Simulation summary

1. Lu3CuO6 (lutetium copper oxide) (P-1, #2): r2SCAN+U unit cell volume (Z = 1) 122.0 Å³, volume per atom 12.20 Å³
2. AgZn6Ga8 (R-3): DFT (r2SCAN) conventional cell volume (hexagonal axes, Z = 3) 764.1 Å³, volume per atom 16.98 Å³
3. GeHf3O8 (Pmmm, #47): PBEsol+U conventional cell volume (12 atoms) 141.6 Å³
4. Sc-Au-In compound Sc5Au4In (P4/mmm, #123): DFT (PBEsol) cell volume (10 atoms) 194.7 Å³, volume per atom 19.47 Å³
5. IrPdCuAl (F-43m): r2SCAN+rVV10 unit cell volume (16 atoms) 211.2 Å³
6. Na2TiS3 (C2/m): DFT (r2SCAN) cell volume V (24 atoms) 467.3 Å³
7. Ti3AlN4 (titanium aluminum nitride) (P3m1, #156): PET-OMAD-S (machine-learned potential) cell volume 92.04 Å³, number of formula units Z 1
8. BiBr3La2O6Sn3 (Cm, #8): MACE-MPA-0 (machine-learned potential) unit-cell volume 619.9 Å³, number of atoms in the cell 30, volume per atom 20.66 Å³